Calculated properties

## cadmium beryllium telluride CdBeTe2 (I-42d), start: r²SCAN
G₀W₀@r²SCAN results
minimum direct band gap E_g (G0W0 on r2SCAN): 3.05 eV
direct QP gap minus fundamental QP gap (G_0W_0 from r2SCAN): 0.04 eV

## PtSiS (P213), start: r²SCAN
G₀W₀@r²SCAN results
minimum direct band gap E_g (G0W0 on r2SCAN): 2.24 eV
direct QP gap minus fundamental QP gap (G_0W_0 from r2SCAN): 0.24 eV

## chalcopyrite cadmium silicon arsenide, start: r²SCAN
G₀W₀@r²SCAN results
minimum direct band gap E_g (G0W0 on r2SCAN): 1.57 eV
direct QP gap minus fundamental QP gap (G_0W_0 from r2SCAN): 0.00 eV
observed: band gap = 1.51 eV (chalcopyrite)

## ZnPt3O6 (Cmmm), start: r²SCAN
G₀W₀@r²SCAN results
minimum direct band gap E_g (G0W0 on r2SCAN): 1.24 eV
direct QP gap minus fundamental QP gap (G_0W_0 from r2SCAN): 0.06 eV